Crystal; Space group; Method; Result
ZnS2; Pa-3; r²SCAN+rVV10; magnetic moment 0.00 μB/formula unit
CrNiPt6; P4/mmm; r2SCAN; total magnetic moment 0.00 μB per formula unit
B2 CoFe; Pm-3m; revPBE; total magnetic moment 4.52 μB per formula unit
MoSeO4; P2/m; LDA; total spin moment per formula unit 0.00 μB
Mn5Fe5Si6; Amm2; r2SCAN; total spin moment 24.39 μB per formula unit
fergusonite lanthanum niobate; -; r²SCAN+rVV10; magnetic moment 0.00 μB/formula unit
Cs2MgF4; I4/mmm; r2SCAN; net magnetic moment 0.00 μB per formula unit
TiRhBe4; Cmmm; r2SCAN; magnetic moment 0.00 μB per formula unit
Y7V8AsO32; I-4; r2SCAN; magnetic moment 0.00 μB per formula unit
La3Bi5O12; P21; r²SCAN+U; net magnetic moment 0.00 μB per formula unit
KBaTa2O6; Fm-3m; r2SCAN; total spin moment 0.00 μB/formula unit
Sr11Bi4Sb6; I4/mmm; r²SCAN+rVV10; net moment per formula unit 0.00 μB
Na7Mg8Au7HfSn3Sb2O28; P1; r2SCAN; net magnetisation per formula unit 0.00 μB
ZrFeCo; Imma; r2SCAN; total spin moment per formula unit 2.77 μB
zinc-blende ZnSe; -; r2SCAN; net magnetic moment 0.00 μB/formula unit
MgPt; P63/mmc; r2SCAN; magnetic moment 0.00 μB per formula unit